r2SCAN predicts that a (10-10) slab of Ba3AgN [No. 194] has a work function of 2.58 eV.

r2SCAN gives a (0001) slab of Y4Rh9Ge5 [No. 166] (Ge termination above Y) a work function of 3.63 eV.

r2SCAN predicts that a (110) slab of NbIr3 [No. 221] (NbIr termination above 2 Ir) has a work function of 3.84 eV.

r²SCAN+rVV10 predicts that the (10-1) surface of Y4CuTe2Se [P2/m] (ending in Y2CuTe over Y) has a work function of 3.68 eV.

r2SCAN gives a (012) slab of CoNi3Si4 [No. 11] (treated as non-magnetic) a work function of 4.64 eV.

optPBE-vdW gives a (001) slab of La3In2Ga2 [No. 12] (slab thickness = 7.8 Å) a work function of 3.34 eV.

PBEsol predicts that a (101) slab of Fe4Pt5Ni4 [No. 87] (slab thickness = 10.3 Å) has a work function of 4.91 eV.

r²SCAN+rVV10 predicts that a (20-1) slab of Ca3MgNi2 [No. 12] (half a layer of Ca termination above CaNi) has a work function of 2.63 eV.

vdW-DF2 predicts that a (001) slab of Mg2PdSn2 [No. 141] (slab thickness = 9.8 Å) has a work function of 3.73 eV.

r2SCAN gives a (10-10) slab of V4ZnGeC2 [No. 187] (Zn (out of V2Zn) termination above 2 V (out of V2Ge) and 2 C) a work function of 4.13 eV.

r2SCAN predicts that a (110) slab of Zr2MoRh [No. 225] (slab thickness = 4.6 Å) has a work function of 4.07 eV.

r2SCAN gives a (10-14) slab of ScZrN2 [No. 166] a work function of 2.05 eV.

r²SCAN+rVV10 predicts that a (20-1) slab of CrNbS5 [No. 11] (S termination above Cr, 2 S (out of NbS2), S, S, Nb (out of NbS2) and Cr) has a work function of 5.51 eV.

r2SCAN predicts that a (10-11) slab of Mg3Au [No. 165] (Mg termination above MgAu and Au) has a work function of 3.63 eV.

r²SCAN+rVV10 predicts that the (100) surface of Ag3BiTe4 [C2/m] (ending in Te over 2 Ag) has a work function of 5.18 eV.

r2SCAN predicts that a (11-20) slab of TlMo3Se3 [No. 176] (Se (out of MoSe) termination above Se, Mo (out of MoSe) and Se) has a work function of 4.10 eV.